Ba₇Pd(BO₃)₆ [No. 148] was studied in r2SCAN, where its dE_g/dP equals 31.7 meV/GPa, its theoretical slope of Eg versus the natural logarithm of volume equals -2.18 eV, its theoretical direct band gap deformation potential ∂Eg,dir/∂ln V equals -2.17 eV and its bulk modulus (K) equals 68.6 GPa.
Te on the Se site in Ag₂Ga₂Te₃Se [No. 5] (in the growth environment that most promotes this defect) was studied in r2SCAN+rVV10 with HSE06 band edges, where its defect formation energy ΔHD,q (q = 0, EF = EV) equals -0.01 eV.
Cu₂HgSiS₄ [No. 121] was studied in r2SCAN, where its electric field gradient Vzz at S equals 8.42 ×10²¹ V/m², its EFG asymmetry parameter η at the S site equals 0.63, its S quadrupolar coupling magnitude equals 14.1 MHz and its frequency of the uppermost S NQR line equals 7.52 MHz.
Ag3GeS4 [I-42m] was studied in r2SCAN, where its average Bader volume of Ag equals 21.5 Å³, its average Bader volume of Ge equals 13.2 Å³ and its average Bader volume of S equals 25.3 Å³.
SrAu₃In₆ [No. 11] was studied in r2SCAN, where its number of 5d electrons per gold atom in filled states equals 9.6, its Au 5d-band center vs. EF (occupied states) equals -5.03 eV, its number of 5s electrons per indium atom in filled states equals 1.3, its In 5s-band center vs. EF (occupied states) equals -5.27 eV, its number of 5p electrons per indium atom in filled states equals 2.1 and its In 5p-band center vs. EF (occupied states) equals -3.14 eV.
In₃GaTe₄I₄ [No. 1] was studied in rVV10, where its incompressibility equals 18 GPa.
Sc2CuIn [Fm-3m] was studied in r2SCAN, where its Fermi-level density of states equals 0.59 per eV per atom.
Within HSE06, MnZnS2 [P3m1] (spins ferromagnetic) is found to have a largest local magnetic moment (spin contribution) of 4.491 Bohr magnetons.